Calculated properties

1. Co2Ga4IrPd (space group C2/m, monoclinic), R-3m ordering: PBEsol+DMFT electronic heat capacity coefficient γ 43.088 mJ/(mol K²)
2. ordered Hf1.5Ti0.5O (space group C2/m, monoclinic): PBEsol+DMFT electronic heat capacity coefficient γ 2.535 mJ/(mol K²)